Calculated properties

At the GGA-PBEsol level, hexagonal HfRhGe in P-62m shows a mean atomic volume of 16.0 Å³/atom.

At the GGA-PBE level, rhombohedral NiMoF6 in R-3 shows a total magnetic moment per atom of 0.00 μ_B/atom.